Crystal; Space group; Case; Theory; Result
half-Heusler MnCoTe; -; -; PBEsol; "electronic DOS in a window of about ±0.2 eV centered on the Fermi energy 0.415 states/eV per atom; average v_F 4.648 10⁵ m/s; spin polarization P close to the Fermi level 100 %; largest atomic spin magnetic moment 3.448 Bohr magnetons"
Ce2CoGe; P21/m, no. 11; using the Ce2IrGe cell parameters; PBEsol; "electronic DOS in a window of about ±0.2 eV centered on the Fermi energy 2.385 states/eV per atom; spin polarization P close to the Fermi level 27.35 %; largest atomic spin magnetic moment 0.294 Bohr magnetons"
Sc2Bi2TeSe; P4mm; -1% biaxial strain in the (100) plane; LDA; electronic DOS in a window of about ±0.2 eV centered on the Fermi energy 0.190 states/eV per atom
Hf2RuCu; Fm-3m; -1.6% uniaxial strain along [110]; WC; "electronic DOS in a window of about ±0.2 eV centered on the Fermi energy 0.744 states/eV per atom; average v_F 3.706 10⁵ m/s"
NbBSe; R-3m; -; r2SCAN+rVV10; electronic DOS in a window of about ±0.2 eV centered on the Fermi energy 0.207 states/eV per atom
HfAgZn; -; film, in (10-10) orientation,, about 13 Å thick, orientation given in the ordered crystal's axes, with cadmium in place of the outermost silver; HSE06; electronic DOS in a window of about ±0.2 eV centered on the Fermi energy 0.630 states/eV per atom
Sr2Ru2CP2; C2/m, no. 12; -; PBEsol; electronic DOS in a window of about ±0.2 eV centered on the Fermi energy 0.498 states/eV per atom
In4NPAs2; R3m, no. 160; -; v2-sregTM; electronic DOS in a window of about ±0.2 eV centered on the Fermi energy 0.086 states/eV per atom